Computed values

According to r²SCAN, hexagonal Sr2NiZn2P3 (space group No. 194) has an E_form of -0.87 eV/atom.
At the r²SCAN level, cubic MnNiCuIn (space group No. 216) shows an elastic shear modulus of 43.6 GPa, a Young's modulus of 117 GPa, a Poisson's ratio (μ) of 0.35, a calculated density of 8.57 g/cm³, a bulk modulus B of 128 GPa and an A^U of 4.2.
At the r²SCAN level, rhombohedral NaAcS2 (space group No. 166) shows a bulk modulus B of 37 GPa.
At the r²SCAN+rVV10 level, F-43m SiC(110) on Amm2 BaTiO3(100) shows an interface separation energy of 2.48 J/m², a shortest interfacial contact distance of 1.68 Å and an interfacial dipole of 1.81 eV.
At the r²SCAN level, tetragonal Sc5Si3 (space group No. 140) shows a N_3d(EF) of Sc in states/(eV·Sc atom) of 1.21 and a N_3p(EF) of Si in states/(eV·Si atom) of 0.12.
According to HSE, Zn4AsPN6 (space group Cm) (remark: without LO-TO splitting) has a maximum zone-center phonon frequency (no LO-TO splitting) of 969 cm-1.
At the r²SCAN+rVV10 level, orthorhombic C8H4ClF3N4 (space group No. 19) shows an occupation n_2p per C atom of 2.4, a centroid of the occupied C 2p PDOS (E_VBM = 0) of -5.18 eV, an occupation n_1s per H atom of 0.7, a centroid of the occupied H 1s PDOS (E_VBM = 0) of -5.94 eV, an occupation n_2p per N atom of 3.4 and a centroid of the occupied N 2p PDOS (E_VBM = 0) of -3.83 eV.
At the r²SCAN level, tetragonal Tl2PbNpF8 (space group No. 119) shows a magnetic moment per atom of 0.25 Bohr magnetons per atom.
According to r²SCAN, Ba2PdZn4Si3 (space group P-4m2) has an imaginary part of the interband dielectric function at 0.5 eV of 32, an imaginary part of the interband dielectric function at 0.75 eV of 20, an imaginary part of the interband dielectric function at 1 eV of 17, an imaginary part of the interband dielectric function at 1.25 eV of 20, an imaginary part of the interband dielectric function at 1.5 eV of 16 and an imaginary part of the interband dielectric function at 2 eV of 21.
At the PET-OMAD-S (machine-learned potential) level, hexagonal Mo2ZnC (space group No. 187) shows a Hill shear modulus of 97.48 GPa, a Young's modulus (Voigt–Reuss–Hill average) of 251.8 GPa, an elastic constant C11 of 336.4 GPa, an elastic constant C12 of 178.2 GPa, an elastic constant C13 of 109.7 GPa and an elastic constant C33 of 350.7 GPa.
According to r²SCAN+rVV10, amorphous Si74Y26 oxynitride with 58% N (remark: a learned potential made the glass) has a mass density (ρ) of 3.527 g/cm³, a Young's modulus of 145.044 GPa, a mean cation coordination number of 4.534, a mean bond length ⟨d⟩ of 1.932 Å and an E_form of -2.042 eV/atom.
At the r²SCAN + spin-orbit coupling level, CuSnIrS4 (space group Imma) (remark: The undoped crystal's own electrons and holes change the coefficient by 10 μV/K or more up to 10¹⁹ per cm³ at 900 K, and the second set's often at heavier doping and lower temperature too. Those values hang on the gap, and on giving electrons and holes the same relaxation time. r2SCAN usually makes a gap too narrow. HSE06 gives these bands a gap of 1.54 eV) shows a ratio of a-axis electrical conductivity to relaxation time at 600 K without doping of 0.00059 ×10¹⁸ per Ω m s, a ratio of a-axis electrical conductivity to relaxation time at 900 K without doping of 0.025 ×10¹⁸ per Ω m s, an intrinsic σ/τ along b at 600 K of 0.00097 ×10¹⁸ per Ω m s, an intrinsic σ/τ along b at 900 K of 0.035 ×10¹⁸ per Ω m s, a relaxation-time-normalized electrical conductivity of the undoped crystal parallel to the c axis at 600 K of 0.00061 ×10¹⁸ per Ω m s and a relaxation-time-normalized electrical conductivity of the undoped crystal parallel to the c axis at 900 K of 0.025 ×10¹⁸ per Ω m s.
At the r²SCAN+rVV10 shifted to the HSE06 gap level, rhombohedral Bi5Ga3Cl12 (space group No. 167) shows a computed onset energy in excess of the band gap Eg of 0.06 eV, an energy at which direct absorption first reaches 10 per micrometre of 2.50 eV, a 589 nm absorption coefficient due to k-conserving transitions of 0.00 per μm and an ideal PCE at 0.5 μm absorber thickness (direct transitions only) of 12.3 %.
At the r²SCAN with HSE06 band edges level, interstitial nitrogen in tetragonal ordered In0.5Ga0.5N (space group No. 122) (assuming phase equilibrium with the bulk decomposition products) (remark: further charges may be stable) shows a formation energy for EF in the middle of the band gap of 3.20 eV.
According to r²SCAN+DMFT at 600 K, tetragonal Ba10Mo10O29 (space group No. 83) (double counting: following, bands: r2scan, kelvin: 600) has a proportion of states on the magnetic ions at the poorer edge of the DMFT band gap, defined as 0 if the gap is absent or set by a broad band of 0.00 %.
According to PBEsol+D3, trigonal GaAl2As3 (space group No. 156) ((11-20) biaxial strain, ε = +2.4%) has a V/N of 23.6 Å3/atom.
At the r²SCAN+rVV10 level, orthorhombic copper metavanadate (CuV2O6) (space group No. 64) shows a magnetic moment per atom of 0.00 Bohr magnetons per atom.
According to r²SCAN, YTiP (space group P4/nmm) has an on-site magnetic moment m_Y of 0.18 Bohr magnetons.
At the r²SCAN level, YPd6Zn (space group P4/mmm) shows a λ at the reflectance dip of 610 nm and a minimum reflectance of the dip of 47 %.
At the r²SCAN level, tetragonal Mn2Fe2Co2GaAl (space group No. 115) shows an average partial charge on manganese by Bader partitioning of 0.44 e, an average partial charge on iron by Bader partitioning of -0.64 e, an average partial charge on cobalt by Bader partitioning of -0.68 e, an average partial charge on gallium by Bader partitioning of 0.02 e and an average partial charge on aluminum by Bader partitioning of 1.74 e.
According to r²SCAN, rhombohedral Sc2In2S (space group No. 166) has a CIELAB lightness of 78, a CIE 1976 a* coordinate of -1, a CIELAB yellow-blue coordinate b* of 8 and a chroma (C*ab) of 8.
According to r²SCAN+U, rhombohedral NiTe6O13 (space group No. 148) has a VB1–VB2 splitting in the spin channel of the VBM of 0.00 eV.
According to r²SCAN, orthorhombic Sc2Zn3Sn (space group No. 69) has a DOS at EF with SOC of 0.52 per eV per atom.
At the r²SCAN+rVV10 level, rhombohedral Ba2Pd2Al (space group No. 166) shows a magnetic moment per atom of 0.15 Bohr magnetons per atom.